Calculated properties

Crystal, Space group, Theory, Remark, Result
ScTiIr, P-62m, PET-MAD-S 1.6 (machine-learned potential), -, elastic constant C44 42.50 GPa; Poisson's ratio (Hill average) 0.394; longitudinal speed of sound in a polycrystal 4.182 km/s; transverse speed of sound in a polycrystal 1.751 km/s; elastic Debye temperature 225.0 K
CaCoMnGe2, I-4m2, r2SCAN meta-GGA, doubtful, lowest optical phonon at the zone centre (negative if imaginary) -145.0 cm⁻¹